DFT results

- double perovskite NbLa2LiO6: SevenNet-0 (machine-learned potential) volume of the unit cell (Z = 2) 266.5 Å³, volume per atom 13.32 Å³
- InAu6Mg in P-6m2: PET-OMAD-S (machine-learned potential) unit cell volume 138.8 Å³, number of atoms in the cell 8, volume per atom 17.35 Å³
- Cd3Mg2S2Se3 in R3m: r²SCAN unit cell volume (hexagonal axes) 791.0 Å³, number of formula units Z 3
- In6V6Hf in Cmmm: GGA-PBE unit cell volume (Z = 2) 484.6 Å³